DFT results

## BaAgScSe2S (Cmcm), holes
r²SCAN + SOC results
Seebeck coefficient at 300 K (doping 1e+18 per cm³): 434 μV/K
Seebeck coefficient at 300 K (doping 1e+19 per cm³): 243 μV/K
Seebeck coefficient at 300 K (doping 1e+20 per cm³): 99 μV/K
Seebeck coefficient at 300 K (doping 1e+21 per cm³): 41 μV/K

## ordered Ga₀.₂Al₀.₈N (Immm)
DFT (PBEsol) results
hole mass (harmonic mean over directions): 0.670 m_e
shear modulus (Hill average): 207.3 GPa
Young's modulus (Hill average): 490.3 GPa
Poisson's ratio (Hill average): 0.183
longitudinal speed of sound in a polycrystal: 10.51 km/s

## AuLi₂ (Pnma)
SCAN results
remark: doubtful: it includes the strain energy of another functional's geometry
energy relative to the Immm structure: 12.52 meV/atom

## 1T-niobium ditelluride (P3̄m1), Sn substituting for Te, 5.56% Sn doping
optPBE-vdW results
remark: doubtful: the cells may differ in a second way, such as a distortion that only some of them made, so their differences needn't come from the stated change
density of states within about 0.4 eV of the Fermi level: 0.521 states/eV per atom

## CsCo₂P₂(100) surface (I4/mmm), 12.7 Å thin film
r2SCAN meta-GGA results
remark: doubtful
work function: 3.61 eV

## L12 MnPt3 (Pm-3m)
r2SCAN meta-GGA results
permittivity at 633 nm (ε1): -3.6
permittivity at 633 nm (ε2): 22

## magnesium orthovanadate (Cmce), T = 600 K
r2SCAN meta-GGA results
frequency below which heat is carried (50%): 87 cm-1
frequency below which heat is carried (90%): 228 cm-1

## Cu₂Al₂SeS₃(110) surface (C2), terminated by Cu over S and Cu, from the bulk band edges
r2SCAN meta-GGA results
surface ionization energy: 5.34 eV

## Pd₂AgSn₈(100) surface (C2/m), 8.2 Å thin film
r2SCAN meta-GGA results
mean distance to the nearest neighbour: 2.721 Å
distance between the film's outermost nuclei: 7.026 Å
shortest distance between two atoms: 2.688 Å

## KNa₂SmI₆ (R3)
r²SCAN+rVV10 results
energy of formation: -1.56 eV per atom

## Zr2PdIn (P4/mmm)
r2SCAN meta-GGA results
wavelength (dip in reflectance): 400 nm
reflectance (dip in reflectance): 41 %

## SrAu2GaAl (P4/nmm)
r2SCAN meta-GGA results
states at the Fermi level per eV per atom of its element (Sr 4d): 0.51
states at the Fermi level per eV per atom of its element (Au 5d): 0.094
states at the Fermi level per eV per atom of its element (Ga 4s): 0.045
states at the Fermi level per eV per atom of its element (Ga 4p): 0.59
states at the Fermi level per eV per atom of its element (Al 3p): 0.49